{"formula": "rhombohedral NaYSSe", "sg": "R3m", "xc": "DFT-LDA", "unit cell volume (hexagonal axes) [Å³]": 271.0, "number of formula units Z": 3}
{"formula": "tetragonal MgGe3P2", "sg": "I-4m2", "xc": "r2SCAN meta-GGA", "unit cell volume (12 atoms) [Å³]": 268.9, "volume per atom [Å³]": 22.41}
{"formula": "Hf5Tl2B8", "sg": "P-6m2", "xc": "GGA-PBEsol", "unit cell volume (Z = 1) [Å³]": 185.9, "volume per atom [Å³]": 12.39}
{"formula": "ceria (cerium dioxide)", "sg": "Fm-3m", "xc": "vdW-DF-cx+U", "unit cell volume (12 atoms) [Å³]": 162.4, "volume per atom [Å³]": 13.53}
{"formula": "orthorhombic Na5SrCl7", "sg": "Cmcm", "xc": "r2SCAN meta-GGA", "volume of the unit cell [Å³]": 1220, "number of atoms in the cell": 52}
{"formula": "monoclinic W2S3Se", "sg": "Pm", "xc": "rev-vdW-DF2", "conventional cell volume [Å³]": 112.1, "number of formula units Z": 1, "volume per atom [Å³]": 18.68}
{"formula": "hexagonal NiFeTe3", "sg": "P-6c2", "xc": "r2SCAN meta-GGA", "cell volume (Z = 2) [Å³]": 221.2}
{"formula": "Re2FeAl", "sg": "Pmmm", "xc": "HSE06 hybrid DFT", "remark": "doubtful", "volume of the unit cell (4 atoms) [Å³]": 55.83}
{"formula": "rucklidgeite (PbBi2Te4)", "xc": "vdW-DF3-opt2", "unit cell volume (hexagonal axes) [Å³]": 722.4, "number of formula units Z": 3}
{"formula": "monoclinic Li2ZnSnSe4", "sg": "Pc", "xc": "r²SCAN+rVV10", "unit cell volume (16 atoms) [Å³]": 390.9}
{"formula": "rhombohedral magnesium germanium nitride", "sg": "R3m", "xc": "r2SCAN meta-GGA", "volume of the conventional unit cell (hexagonal axes, Z = 3) [Å³]": 143.1}
{"formula": "Mg3Hg3Se4Te2", "sg": "P3m1", "xc": "PET-OMAD-S+D3(BJ) (machine-learned potential)", "unit-cell volume (12 atoms) [Å³]": 342.0}
{"formula": "tetragonal WRu2Pd", "sg": "P4/mmm", "xc": "SevenNet-0 (machine-learned potential)", "unit cell volume [Å³]": 58.89, "number of formula units Z": 1}
{"formula": "tetragonal TaMoCo5Ni", "sg": "P4/mmm", "xc": "r2SCAN meta-GGA", "unit cell volume [Å³]": 92.47, "number of formula units Z": 1}
{"formula": "orthorhombic La2AsN", "sg": "Imma", "xc": "GGA-PBEsol", "volume of the conventional unit cell [Å³]": 745.5, "number of atoms in the cell": 32}
{"formula": "Pd3Se", "sg": "Cmcm", "xc": "GGA-PBEsol", "cell volume V [Å³]": 254.1, "number of formula units Z": 4}